BaSrBiTaO6 in Cm by SevenNet-0 (machine-learned potential) → lowest q = 0 optical phonon frequency ν_opt (minus sign if imaginary) -33.19 cm^-1
CdZnSi2P4 in I-4 by r2SCAN meta-GGA → ωLO,max 509 cm^-1